First-principles data

rhombohedral CsIn(CO₃)₂ (R3̄, No. 148) by r²SCAN → 5p orbital population per Cs atom (occupied states) 6.0, occupied Cs 5p band center relative to the valence band maximum -6.24 eV, 5s orbital population per In atom (occupied states) 0.5, occupied In 5s band center relative to the valence band maximum -6.77 eV, 5p orbital population per In atom (occupied states) 0.8, occupied In 5p band center relative to the valence band maximum -5.63 eV
orthorhombic Nb₃B₃C (Cmcm, No. 63) by r²SCAN → 4d orbital population per Nb atom (occupied states) 4.1, occupied Nb 4d band center relative to the Fermi level -3.95 eV, 2p orbital population per B atom (occupied states) 2.4, 2p orbital population per C atom (occupied states) 3.2, occupied C 2p band center relative to the Fermi level -4.49 eV
tetragonal Ca₂PtAu₃Ga₄ (P4̄m2, No. 115) by r²SCAN → 5d orbital population per Pt atom (occupied states) 9.1, occupied Pt 5d band center relative to the Fermi level -3.39 eV, 5d orbital population per Au atom (occupied states) 9.6, occupied Au 5d band center relative to the Fermi level -5.33 eV, 4s orbital population per Ga atom (occupied states) 1.4, occupied Ga 4s band center relative to the Fermi level -6.61 eV
orthorhombic RbLiCoO₃ (Cmcm, No. 63) by r2SCAN+U → 4p orbital population per Rb atom (occupied states) 5.9, occupied Rb 4p band center relative to the valence band maximum -9.17 eV, 3d orbital population per Co atom (occupied states) 6.9, occupied Co 3d band center relative to the valence band maximum -4.00 eV, 2p orbital population per O atom (occupied states) 5.1, occupied O 2p band center relative to the valence band maximum -2.36 eV
Y5Al3 (P63/mcm) by r²SCAN → 4d orbital population per Y atom (occupied states) 1.9, occupied Y 4d band center relative to the Fermi level -1.16 eV, 3p orbital population per Al atom (occupied states) 2.5, occupied Al 3p band center relative to the Fermi level -1.20 eV
tetragonal LaBiSe (P4/nmm, No. 129) by r2SCAN+rVV10 → 5d orbital population per La atom (occupied states) 1.9, 4f orbital population per La atom (occupied states) 0.2, occupied La 4f band center relative to the Fermi level -1.81 eV, 6s orbital population per Bi atom (occupied states) 1.7, occupied Bi 6s band center relative to the Fermi level -10.73 eV, 6p orbital population per Bi atom (occupied states) 3.3
Ba2Zn2As3 (C2/m) by r2SCAN+rVV10 → 5p orbital population per Ba atom (occupied states) 6.0, occupied Ba 5p band center relative to the valence band maximum -13.64 eV, 3d orbital population per Zn atom (occupied states) 10, occupied Zn 3d band center relative to the valence band maximum -7.43 eV, 4s orbital population per As atom (occupied states) 1.8, occupied As 4s band center relative to the valence band maximum -10.63 eV
KZn(O2)Cl3 (P21/c) by r2SCAN+rVV10 → 2p orbital population per O atom (occupied states) 3.7, occupied O 2p band center relative to the valence band maximum -4.74 eV
orthorhombic ScRuIrIn (Pmmm, No. 47) by r²SCAN → 5s orbital population per In atom (occupied states) 1.0, occupied In 5s band center relative to the Fermi level -6.63 eV, 5p orbital population per In atom (occupied states) 2.2, occupied In 5p band center relative to the Fermi level -3.32 eV
monoclinic Y₆SiP₂Se₃ (C2/m, No. 12) by r²SCAN → 4d orbital population per Y atom (occupied states) 2.0, 3p orbital population per Si atom (occupied states) 3.3, occupied Si 3p band center relative to the Fermi level -1.88 eV, 3p orbital population per P atom (occupied states) 4.0, occupied P 3p band center relative to the Fermi level -3.30 eV, 4p orbital population per Se atom (occupied states) 4.7
alpha-tin(II) pyrophosphate by r²SCAN → 5s orbital population per Sn atom (occupied states) 1.7, occupied Sn 5s band center relative to the valence band maximum -3.47 eV, 5p orbital population per Sn atom (occupied states) 1.0, occupied Sn 5p band center relative to the valence band maximum -3.86 eV, 3p orbital population per P atom (occupied states) 1.0, occupied P 3p band center relative to the valence band maximum -6.34 eV
Y2Au2Ga3 (C2/m) by r²SCAN → 4d orbital population per Y atom (occupied states) 2.1, occupied Y 4d band center relative to the Fermi level -2.38 eV, 5d orbital population per Au atom (occupied states) 9.5, occupied Au 5d band center relative to the Fermi level -5.26 eV, 4s orbital population per Ga atom (occupied states) 1.1, occupied Ga 4s band center relative to the Fermi level -6.90 eV
rhombohedral RbRhSeS (R3m, No. 160) by r²SCAN → 3p orbital population per S atom (occupied states) 4.7, occupied S 3p band center relative to the valence band maximum -3.08 eV
rhombohedral PtSiBi (R3̄m, No. 166) by r2SCAN+rVV10 → 5d orbital population per Pt atom (occupied states) 8.9, occupied Pt 5d band center relative to the Fermi level -4.65 eV, 3p orbital population per Si atom (occupied states) 2.6, occupied Si 3p band center relative to the Fermi level -4.60 eV, 6s orbital population per Bi atom (occupied states) 1.9, occupied Bi 6s band center relative to the Fermi level -10.89 eV
monoclinic La₃Ru₂Cu₄ (C2/m, No. 12) by r²SCAN → 5d orbital population per La atom (occupied states) 2.2, occupied La 5d band center relative to the Fermi level -2.32 eV, 4f orbital population per La atom (occupied states) 0.2, occupied La 4f band center relative to the Fermi level -1.67 eV, 4d orbital population per Ru atom (occupied states) 7.6, occupied Ru 4d band center relative to the Fermi level -1.66 eV
rhombohedral Ca₂YPaO₆ (R3, No. 146) by r²SCAN → 4d orbital population per Y atom (occupied states) 1.2, occupied Y 4d band center relative to the valence band maximum -2.07 eV, 6d orbital population per Pa atom (occupied states) 1.7, occupied Pa 6d band center relative to the valence band maximum -2.60 eV, 5f orbital population per Pa atom (occupied states) 1.5, occupied Pa 5f band center relative to the valence band maximum -1.32 eV
rhombohedral La₄PtAg₂In (R3̄m, No. 166) by r²SCAN → 4d orbital population per Ag atom (occupied states) 9.7, occupied Ag 4d band center relative to the Fermi level -5.09 eV, 5s orbital population per In atom (occupied states) 1.2, occupied In 5s band center relative to the Fermi level -5.37 eV, 5p orbital population per In atom (occupied states) 2.2, occupied In 5p band center relative to the Fermi level -1.38 eV
Ru4Ga3B2 (P4/mmm) by r²SCAN → 4d orbital population per Ru atom (occupied states) 7.4, occupied Ru 4d band center relative to the Fermi level -2.94 eV, 4s orbital population per Ga atom (occupied states) 0.9, occupied Ga 4s band center relative to the Fermi level -8.27 eV, 4p orbital population per Ga atom (occupied states) 2.0, occupied Ga 4p band center relative to the Fermi level -4.89 eV
monoclinic Tl₃Nd₂DyTe₆ (C2/m, No. 12) by r2SCAN+rVV10 → 6s orbital population per Tl atom (occupied states) 1.9, occupied Tl 6s band center relative to the valence band maximum -5.34 eV, 6p orbital population per Tl atom (occupied states) 1.0, 5d orbital population per Nd atom (occupied states) 1.9, 5d orbital population per Dy atom (occupied states) 1.9, 5s orbital population per Te atom (occupied states) 1.7
RaAm(CO3)2F (R-3m) by r²SCAN → 6d orbital population per Am atom (occupied states) 1.1, occupied Am 6d band center relative to the valence band maximum -5.46 eV, 5f orbital population per Am atom (occupied states) 6.2, occupied Am 5f band center relative to the valence band maximum -0.60 eV, 2p orbital population per C atom (occupied states) 1.4, occupied C 2p band center relative to the valence band maximum -7.33 eV
Sc3Ni2Ga7 (Cmmm) by r²SCAN → 3d orbital population per Sc atom (occupied states) 1.8, occupied Sc 3d band center relative to the Fermi level -1.86 eV, 3d orbital population per Ni atom (occupied states) 8.9, occupied Ni 3d band center relative to the Fermi level -2.26 eV, 4s orbital population per Ga atom (occupied states) 1.1, occupied Ga 4s band center relative to the Fermi level -6.66 eV
orthorhombic Na₅VO₄F₂ (Amm2, No. 38) by r²SCAN → 3d orbital population per V atom (occupied states) 3.0, occupied V 3d band center relative to the valence band maximum -2.57 eV, 2p orbital population per O atom (occupied states) 5.0, occupied O 2p band center relative to the valence band maximum -1.45 eV, 2p orbital population per F atom (occupied states) 5.8, occupied F 2p band center relative to the valence band maximum -2.23 eV
cubic CrRuRhSi (F4̄3m, No. 216) by r²SCAN → 3p orbital population per Si atom (occupied states) 2.8, occupied Si 3p band center relative to the Fermi level -5.04 eV
trigonal Mn₂CrO₆ (P3̄1m, No. 162) by r2SCAN+U → 3d orbital population per Mn atom (occupied states) 4.8, occupied Mn 3d band center relative to the Fermi level -4.55 eV, 3d orbital population per Cr atom (occupied states) 3.9, occupied Cr 3d band center relative to the Fermi level -3.07 eV, 2p orbital population per O atom (occupied states) 4.9, occupied O 2p band center relative to the Fermi level -3.67 eV
Ba3LaAg4 (Pm) by r²SCAN → 5p orbital population per Ba atom (occupied states) 6.0, occupied Ba 5p band center relative to the Fermi level -14.30 eV, 5d orbital population per La atom (occupied states) 2.4, occupied La 5d band center relative to the Fermi level -1.43 eV, 4f orbital population per La atom (occupied states) 0.1, occupied La 4f band center relative to the Fermi level -1.97 eV
orthorhombic CoAsTe (Pmn2₁, No. 31) by r²SCAN → 5s orbital population per Te atom (occupied states) 1.8, occupied Te 5s band center relative to the Fermi level -12.34 eV, 5p orbital population per Te atom (occupied states) 4.1, occupied Te 5p band center relative to the Fermi level -4.28 eV
Cr2RhPt9 (P4/mmm) by r²SCAN → 3d orbital population per Cr atom (occupied states) 4.9, occupied Cr 3d band center relative to the Fermi level -2.19 eV, 4d orbital population per Rh atom (occupied states) 8.2, occupied Rh 4d band center relative to the Fermi level -2.55 eV, 5d orbital population per Pt atom (occupied states) 8.9, occupied Pt 5d band center relative to the Fermi level -3.66 eV
monoclinic Ce₂UNpN₄ (P2/m, No. 10) by r²SCAN → 2p orbital population per N atom (occupied states) 3.8, occupied N 2p band center relative to the Fermi level -3.54 eV
Ba2CrS3 (Pnma) by r2SCAN+rVV10 → 5p orbital population per Ba atom (occupied states) 6.0, occupied Ba 5p band center relative to the Fermi level -13.28 eV, 3d orbital population per Cr atom (occupied states) 4.8, occupied Cr 3d band center relative to the Fermi level -2.10 eV, 3p orbital population per S atom (occupied states) 5.2, occupied S 3p band center relative to the Fermi level -3.16 eV
hexagonal Eu₂PtSi₃ (P6/mmm, No. 191) by r²SCAN → 3p orbital population per Si atom (occupied states) 2.8, occupied Si 3p band center relative to the Fermi level -3.16 eV
cubic LiGd₂Ru (Fm3̄m, No. 225) by r²SCAN → 5d orbital population per Gd atom (occupied states) 2.2, occupied Gd 5d band center relative to the Fermi level -1.66 eV, 4f orbital population per Gd atom (occupied states) 7.0, occupied Gd 4f band center relative to the Fermi level -5.07 eV, 4d orbital population per Ru atom (occupied states) 7.5, occupied Ru 4d band center relative to the Fermi level -1.72 eV
Ta4Co5Sb5 (I-4) by r²SCAN → 5p orbital population per Sb atom (occupied states) 3.6, occupied Sb 5p band center relative to the valence band maximum -3.47 eV